tetragonal barium magnesium bismuth fluoride (BaMgBiF) [P4/nmm]
functional: PET-MAD-S 1.6 (machine-learned potential)
volume of the unit cell (8 atoms): 215.7 Å³
volume per atom: 26.96 Å³

NbMo5 [C2/m]
functional: PET-MAD-S 1.6 (machine-learned potential)
volume of the unit cell: 192.5 Å³
number of atoms in the cell: 12
volume per atom: 16.04 Å³

Ag3Cu3Ga2 [Pmmm]
functional: r2SCAN+SOC
volume of the unit cell: 116.6 Å³
number of formula units Z: 1

hexagonal Rh₃Ni intermetallic [P6̄m2]
functional: r2SCAN+rVV10
remark: not the ground state; doubtful
volume of the unit cell: 51.72 Å³
number of formula units Z: 1

orthorhombic CsPbCl₃ [Pnma]
functional: PBEsol
volume of the unit cell: 646.5 Å³
number of formula units Z: 4

bcc Cs
functional: r2SCAN
volume of the unit cell (2 atoms): 244.0 Å³

Ni2In-type SrF₂ [P6₃/mmc]
functional: HSE06
volume of the unit cell: 86.22 Å³
number of formula units Z: 2

tetragonal cesium zinc thallium chloride (CsZnTlCl₄) [I4mm]
functional: LDA
volume of the unit cell (Z = 2): 374.8 Å³
volume per atom: 26.77 Å³